Simulation summary

At the DFT-r2SCAN level, Nb5N4 (I4/m) shows a r2SCAN pairing gap variation over the Fermi surface, with spin-orbit correction if any of 38 %, a clean-limit London penetration depth (r2SCAN, with any spin-orbit correction) of 68 nm, a clean-limit coherence length (r2SCAN, with any SOC correction) of 10 nm, a λ⟨ω²⟩ (r2SCAN, with any SOC correction) of 948 meV² and an Allen-Dynes logarithmic average frequency ω<sub>ln</sub> (r2SCAN, any SOC correction included) of 14.1 meV.